{"compound": "beta-tungsten oxide (W10O29)", "method": "B3LYP", "volume of the conventional unit cell [Å³]": 1093, "number of atoms in the cell": 78}
{"compound": "LiPSe2", "space_group": "Cc", "method": "PET-OMAD-S (machine-learned potential)", "volume of the conventional unit cell (16 atoms) [Å³]": 319.9}
{"compound": "HfTi2PtS8", "space_group": "C2/m", "method": "DFT (r2SCAN)", "conventional cell volume [Å³]": 492.8, "number of formula units Z": 2}
{"compound": "Hg4Zn4Se5S3", "space_group": "P1", "method": "DFT (LDA)", "unit cell volume [Å³]": 375.2, "number of formula units Z": 1}
{"compound": "CoCu4In", "space_group": "F-43m", "method": "DFT-PBEsol", "unit cell volume (Z = 4) [Å³]": 308.4}
{"compound": "zirconium silicate (ZrSiO4)", "space_group": "Pmc21", "method": "DFT-PBEsol", "unit cell volume [Å³]": 205.7, "number of atoms in the cell": 12}
{"compound": "Al6As5Sb", "space_group": "C222", "method": "PET-OMAD-S+D3(BJ) (machine-learned potential)", "unit-cell volume [Å³]": 555.8, "number of formula units Z": 2, "volume per atom [Å³]": 23.16}
{"compound": "Lu5Ru4In", "space_group": "P4/mmm", "method": "hybrid DFT (HSE06)", "cell volume (Z = 1) [Å³]": 197.9}
{"compound": "LiIn2S4", "space_group": "Fd-3m", "method": "r2SCAN+rVV10", "conventional cell volume (Z = 8) [Å³]": 1211}
{"compound": "Y3PbGeSi2", "space_group": "P-1", "method": "PET-OMAD-S (machine-learned potential)", "cell volume V (14 atoms) [Å³]": 312.5}
{"compound": "ordered TiSe1.5Te0.5", "space_group": "P3m1", "method": "r2SCAN+rVV10", "volume of the conventional unit cell [Å³]": 143.5, "number of atoms in the cell": 6}
{"compound": "SnGe2N4", "space_group": "P21/m", "method": "SevenNet-l3i5 (machine-learned potential)", "cell volume [Å³]": 198.5, "number of formula units Z": 2, "volume per atom [Å³]": 14.18}
{"compound": "alpha-tin selenide", "space_group": "Pnma", "method": "DFT (LDA)", "volume of the unit cell (8 atoms) [Å³]": 201.0}
{"compound": "delafossite NdCuO2", "method": "DFT (r2SCAN)", "unit cell volume (hexagonal axes) [Å³]": 206.8, "number of atoms in the cell": 12}
{"compound": "Ta5W2C7", "space_group": "R-3m", "method": "DFT (r2SCAN)", "unit cell volume (hexagonal axes) [Å³]": 457.8, "number of atoms in the cell": 42, "volume per atom [Å³]": 10.90}
{"compound": "In3WO6", "space_group": "Cm", "method": "DFT (r2SCAN)", "cell volume V [Å³]": 2281, "number of formula units Z": 14}